Calculations on TiTa5C3 (No. 12) with r2SCAN yield an interband ε2 (3 eV) of 16 and an interband ε2 (5 eV) of 9.5.